When HfO2 (P42/nmc) is calculated with MACE-MPA-0+D3(BJ) (machine-learned potential), the unit-cell volume is 66.14 Å³ and the number of formula units Z is 2.

We ran HSE06 hybrid DFT on InGaSb2 (P3m1) and found that its unit-cell volume is 127.6 Å³, its number of atoms in the cell is 4 and its volume per atom is 31.90 Å³.

We ran r2SCAN meta-GGA on Ti2Cr4Ge3C3 (#15) and found that its unit-cell volume is 577.0 Å³ and its number of atoms in the cell is 48.

When Cs2MgS2O6 (R-3m) is calculated with MACE-MPA-0+D3(BJ) (machine-learned potential), the unit-cell volume (hexagonal axes) is 553.9 Å³ and the number of formula units Z is 3.

We ran r2SCAN meta-GGA on CaPbTi2O5S (#38) and found that its unit-cell volume (Z = 2) is 295.5 Å³.

When LiSmS2 (#166) is calculated with DFT (PBEsol), the unit-cell volume (hexagonal axes, Z = 3) is 247.4 Å³.

We ran r2SCAN+rVV10 on SrPd2Ge2 (I4/mmm) and found that its unit-cell volume (Z = 2) is 196.1 Å³.

When Ti2Ni3Rh3 (R-3m) is calculated with PET-OMat-S (machine-learned potential), the unit-cell volume (hexagonal axes, Z = 3) is 314.0 Å³.